DFT results

According to DFT (r2SCAN), Ge2Si2Sr3 (C2/m) has a plasma frequency of 2.41 eV, a rms Fermi velocity of 4.75 ×10⁵ m/s, a resistivity times mean free path of 43.1 ×10⁻¹⁶ Ω m², a lowest plasma frequency of 1.53 eV, a highest plasma frequency of 2.78 eV and a resistivity times mean free path along best axis of 29.9 ×10⁻¹⁶ Ω m².

At the r2SCAN+rVV10 level, GeSSb (C2/m) shows a colour CIELAB (L*) of 67, a colour CIELAB (a*) of 8, a colour CIELAB (b*) of 5 and a colour CIELAB (C*) of 10.

According to r2SCAN+D3(BJ), Cu2Te (Cmcm) (+2% biaxial strain in the (010) plane, other dimensions held) has a theoretical band gap of 0.00 eV. Measurements on unstrained Cu2Te (phase not stated) find an optical gap of 1.04 eV (approximate value, optical).

According to DFT (r2SCAN), pseudowollastonite-type SrGeO3 (C2/c) has a highest polar longitudinal frequency of 893 cm-1.